Crystal, Symmetry, Method, Remark, Total magnetization [μB per formula unit]
trigonal LiCo2O3, P-3m1, r2SCAN+U+rVV10, -, 0.00
tetragonal BaVNiSb2, I-4m2, r2SCAN, another spin order may be lower, 1.36
Ba3Sb4, Fdd2, r2SCAN+rVV10, -, 0.00
orthorhombic CoB, Pnma, r2SCAN, -, 0.00
Ir2Pt7B, R3m, r2SCANh, -, 3.77
monoclinic CoTe2, C2/m, r2SCAN+rVV10, -, 0.00
cubic AgTlVF6, F-43m, r2SCAN, another spin order may be lower, 1.00
NpB2, P6/mmm, r2SCAN, -, 2.89